Calculated properties

CdHgSSe [P3m1]; LDA; volume of the conventional unit cell 103.7 Å³; number of atoms in the cell 4
TaNbAs2 [Pc]; r²SCAN; volume of the conventional unit cell 139.7 Å³; number of atoms in the cell 8
NaLiGeTeO6 [R3]; PET-MAD-S 1.6 (machine-learned potential); volume of the conventional unit cell (hexagonal axes) 348.3 Å³; number of formula units Z 3; volume per atom 11.61 Å³
Ta6Mo [C2/m]; PET-OMAD-S (machine-learned potential); volume of the conventional unit cell 242.1 Å³; number of formula units Z 2; volume per atom 17.29 Å³
Mg (elemental magnesium) [R-3m]; EAM (force field); volume of the conventional unit cell (hexagonal axes) 204.7 Å³; number of atoms in the cell 9
SrAu2Al2 [I4/mmm]; MACE-MPA-0 (machine-learned potential); volume of the conventional unit cell (Z = 2) 219.4 Å³
Bi2Ga4O9 [Pbam]; r²SCAN; volume of the conventional unit cell (30 atoms) 390.9 Å³
Sc5RhPd2 [Pbam]; r²SCAN; volume of the conventional unit cell (Z = 2) 310.1 Å³
CdZnGa4O8 [F-43m]; PET-OMAD-S (machine-learned potential); volume of the conventional unit cell (56 atoms) 613.6 Å³; volume per atom 10.96 Å³
TiMoN [I41md]; r²SCAN; volume of the conventional unit cell 144.1 Å³; number of atoms in the cell 12; volume per atom 12.01 Å³
Ir4ZnB3 [Amm2]; r²SCAN; volume of the conventional unit cell (16 atoms) 183.8 Å³; volume per atom 11.49 Å³
NbVN2 [P3m1]; PET-OMAD-S (machine-learned potential); volume of the conventional unit cell 76.60 Å³; number of atoms in the cell 8